Simulation summary

## SrCdCu<sub>4</sub>O<sub>6</sub> (Pmm2, no. 25), biaxial ε<sub>∥</sub> = +1.2%, (001) plane
r2SCAN results
density of states within about 0.4 eV of the Fermi energy: 0.296 states/eV per atom
energy difference ΔE with respect to the unstrained lattice: 2.703 meV per atom
half-trace of the in-plane stress tensor (compression negative): 2.879 GPa

## Sr<sub>2</sub>AgCu<sub>3</sub>P<sub>4</sub> (C222, no. 21), manganese on the copper site (5-fold site), 1/9 substitution
BEEF-vdW results
density of states within about 0.4 eV of the Fermi energy: 0.349 states/eV per atom

## W<sub>2</sub>Al (I4/mcm, no. 140)
HSE06 results
density of states within about 0.4 eV of the Fermi energy: 0.403 states/eV per atom

## Ti<sub>2</sub>Ir (Fd-3m, no. 227), in the Ti<sub>2</sub>Co lattice
r2SCAN results
density of states within about 0.4 eV of the Fermi energy: 1.050 states/eV per atom

## BiK2RbCs3As (P3m1, No. 156), superlattice period 1 + 1
PBEsol results
density of states within about 0.4 eV of the Fermi energy: 0.744 states/eV per atom

## PtSnTa<sub>2</sub>Se<sub>8</sub> (P3m1, no. 156), neutral vacant selenium site (site 7 of 8), 36 atoms per supercell
HSE06+D3(BJ) results
density of states within about 0.4 eV of the Fermi energy: 0.218 states/eV per atom

## Ba<sub>3</sub>MgO (Pm-3m, no. 221)
LDA results
density of states within about 0.4 eV of the Fermi energy: 0.964 states/eV per atom

## BaPdGa (P2<sub>1</sub>/c, no. 14)
HSE06 results
density of states within about 0.4 eV of the Fermi energy: 0.523 states/eV per atom

## Sc<sub>3</sub>RuCoGa<sub>4</sub> (P-6, no. 174)
r2SCAN results
density of states within about 0.4 eV of the Fermi energy: 0.527 states/eV per atom

## Ga<sub>6</sub>N<sub>2</sub>As<sub>3</sub>Sb (Pmm2, no. 25)
optB88-vdW results
density of states within about 0.4 eV of the Fermi energy: 0.087 states/eV per atom

## beta-tungsten oxide (W<sub>10</sub>O<sub>29</sub>), shear strain of +1.2% between the [001] and [010] directions
HSE06 results
density of states within about 0.4 eV of the Fermi energy: 0.086 states/eV per atom
shearing stress: 0.731 GPa

## iron mononitride (I4/mmm, no. 139)
PBEsol results
density of states within about 0.4 eV of the Fermi energy: 1.146 states/eV per atom
highest spin moment of any atom: 1.989 μ_B

## vanadium digermanide (I4/mmm, no. 139)
r²SCAN+SOC results
density of states within about 0.4 eV of the Fermi energy: 0.446 states/eV per atom

## Al<sub>3</sub>GaN<sub>2</sub>AsSb (Pmm2, no. 25)
r2SCAN results
density of states within about 0.4 eV of the Fermi energy: 0.154 states/eV per atom
highest phonon frequency at q = 0 for the cell used in the calculation: 773.2 cm^-1

## Pb<sub>4</sub>Si<sub>7</sub>C (P3m1, no. 156)
vdW-DF results
density of states within about 0.4 eV of the Fermi energy: 0.193 states/eV per atom

## Zr<sub>2</sub>N<sub>2</sub>Te (P-3m1, no. 164), neutral vacant tellurium site, 30 atoms per supercell
r2SCAN results
density of states within about 0.4 eV of the Fermi energy: 0.188 states/eV per atom

## Cs<sub>4</sub>O<sub>5</sub>At (I4, no. 79), nitrogen on the oxygen site (site 2 of 2), 1/15 substitution
LDA results
density of states within about 0.4 eV of the Fermi energy: 0.280 states/eV per atom

## MgCdRh<sub>8</sub>Zn<sub>4</sub>Sn<sub>2</sub> (I4/mmm, no. 139)
optPBE-vdW results
density of states within about 0.4 eV of the Fermi energy: 0.396 states/eV per atom

## CaScNi<sub>2</sub>Al<sub>4</sub> (Amm2, no. 38)
r2SCAN results
density of states within about 0.4 eV of the Fermi energy: 0.457 states/eV per atom

## plutonium trihydride (P-3m1, no. 164)
optB86b-vdW results
density of states within about 0.4 eV of the Fermi energy: 1.051 states/eV per atom
highest spin moment of any atom: 4.795 μ_B

## In<sub>3</sub>TiAl<sub>2</sub>Sb<sub>6</sub> (Pmm2, no. 25)
optB88-vdW results
density of states within about 0.4 eV of the Fermi energy: 0.321 states/eV per atom
degree of spin polarisation around E<sub>F</sub>: 66.65 %
highest spin moment of any atom: 0.801 μ_B

## In<sub>2</sub>NAs (Pmc2<sub>1</sub>, no. 26), neutral vacant indium site (site 1 of 2), 32 atoms per supercell
r2SCAN results
density of states within about 0.4 eV of the Fermi energy: 0.296 states/eV per atom

## Ba2Cu3O6Sm (No. 123)
mBEEF results
density of states within about 0.4 eV of the Fermi energy: 0.572 states/eV per atom
degree of spin polarisation around E<sub>F</sub>: 41.43 %
highest spin moment of any atom: 5.078 μ_B

## LiMg<sub>3</sub>Ge<sub>8</sub> (R-3m, no. 166)
HISS results
density of states within about 0.4 eV of the Fermi energy: 0.108 states/eV per atom